We ran SevenNet-l3i5 (machine-learned potential) on SrAgBi (space group #216) and found that its incompressibility is 42 GPa.